| Formula | Symmetry | System | Method | Result | experimental value |
|---|---|---|---|---|---|
| Ba3Sc2PuO9 | P-3m1 | - | DFT-r2SCAN | theoretical least direct gap 0.76 eV | - |
| NbS$_{2}$Cl$_{2}$ | C2/m | r2SCAN+rVV10 optimized structure | LC-ωPBE | theoretical least direct gap 7.47 eV | - |
| sulvanite-type Cu$_{3}$VTe$_{4}$ | P-43m | - | DFT-HSE06 | theoretical least direct gap 1.34 eV; theoretical band gap with spin-orbit coupling 1.00 eV | - |
| RbVCl3 | P63/mmc | - | GW (G0W0@r2SCAN) | theoretical least direct gap 4.62 eV; theoretical band gap with spin-orbit coupling 4.60 eV; quasiparticle weight at valence top 0.73; quasiparticle weight at conduction bottom 0.73 | - |
| K$_{2}$Sc$_{2}$Sb$_{2}$O | I4/mmm | - | DFT-HSE06 | theoretical least direct gap 0.45 eV; theoretical band gap with spin-orbit coupling 0.24 eV; theoretical least direct gap with spin-orbit coupling 0.24 eV | - |
| In(OH)$_{3}$ | R-3 | - | vdW-DF-cx | theoretical least direct gap 3.00 eV | In(OH)3 (Im-3): band gap = 5.15 eV |
| Sr$_{8}$PdRh$_{3}$O$_{16}$ | I-4 | - | DFT-HSE06 | theoretical least direct gap 1.39 eV | - |
| AcCl$_{3}$ | P6$_{3}$/m | - | DFT-HSE06 | theoretical least direct gap 6.38 eV; theoretical band gap with spin-orbit coupling 6.29 eV; theoretical least direct gap with spin-orbit coupling 6.29 eV | - |
| C$_{5}$H$_{4}$N$_{4}$O | C2/c | - | r2SCAN+rVV10 | theoretical least direct gap 3.35 eV | - |
| KPdH$_{2}$Cl$_{8}$ | P-1 | - | DFT-HSE06 | theoretical least direct gap 1.82 eV | - |
| K$_{3}$VO$_{3}$S | P2$_{1}$/m | - | DFT-HSE06 | theoretical least direct gap 4.38 eV; theoretical band gap with spin-orbit coupling 4.34 eV | - |
| Na$_{2}$CaNpBr$_{8}$ | P2/m | - | r2SCAN+U | theoretical least direct gap 1.53 eV; theoretical band gap with spin-orbit coupling 1.46 eV | - |